DFT results

compound	space group	functional	remark	formation energy [eV per atom]
C20H12Cl2N2	P-1	r2SCAN+rVV10	-	0.02
ZnCd3Mg2O6	C2, #5	DFT-LDA	doubtful: it includes the strain energy of another functional's geometry	-1.78
NiFe7	R-3m, #166	SevenNet-l3i5 (machine-learned potential)	-	-0.03
Ca2La4Hf2ON	I4/mmm	TPSS	doubtful: it includes the strain energy of another functional's geometry	-0.56